According to r2SCAN+rVV10, Ac2GeBr2 (P-3m1) has a conduction-band effective mass of 0.39 m0.
According to MACE-MPA-0 (machine-learned potential), Co3Cu2Al2 (R3m) (remark: without LO-TO splitting) has a highest Γ-point phonon frequency of 342 cm-1.